Computed values

r2SCAN+D3(BJ)-ATM gives triclinic C6H6Br2N2O in #2 a volume of the unit cell (Z = 2) of 404.9 Å³. PET-MAD-S 1.6 (machine-learned potential) gives orthorhombic cadmium indium selenide in #40 a volume of the unit cell of 823.0 Å³ and a number of atoms in the cell of 28. PBEsol gives tetragonal V8Cd in #139 a volume of the unit cell of 247.3 Å³ and a number of formula units Z of 2. r2SCAN+rVV10 predicts that orthorhombic ZnAlON in #29 has a volume of the unit cell (16 atoms) of 175.0 Å³. rev-vdW-DF2 predicts that hexagonal WReS4 in #187 has a volume of the unit cell (6 atoms) of 107.0 Å³ and a volume per atom of 17.83 Å³. PBEsol predicts that monoclinic AuCuIn2Se2Te2 in #5 has a volume of the unit cell (16 atoms) of 451.5 Å³. r2SCAN+rVV10 gives Rb2ZrTe3 in P21/c a volume of the unit cell of 916.6 Å³, a number of atoms in the cell of 24 and a volume per atom of 38.19 Å³. LDA predicts that NiAs-type niobium(II) sulfide has a volume of the unit cell of 59.94 Å³, a number of atoms in the cell of 4 and a volume per atom of 14.98 Å³. HSE06 gives tetragonal VNi2Zn in #123 a volume of the unit cell (4 atoms) of 46.47 Å³. PBEsol gives tetragonal MnNiAl2 in #123 a volume of the unit cell (Z = 1) of 48.69 Å³ and a volume per atom of 12.17 Å³. PBE+rVV10L predicts that hcp elemental tin has a volume of the unit cell (2 atoms) of 54.28 Å³. r2SCAN+U predicts that Ti2TcO6 in P-421m has a volume of the unit cell of 192.1 Å³ and a number of formula units Z of 2. PBEsol predicts that tetragonal Hf2NbGa2 in #127 has a volume of the unit cell (Z = 2) of 179.1 Å³. PBE+D3(BJ) predicts that orthorhombic Cs2Pb2Br3Cl3 in #69 has a volume of the unit cell (40 atoms) of 1561 Å³. PW91 gives B1 zirconium(III) nitride a volume of the unit cell (Z = 4) of 96.28 Å³. r2SCAN gives orthorhombic CaMnHf2Se6 in #36 a volume of the unit cell of 974.0 Å³ and a number of atoms in the cell of 40.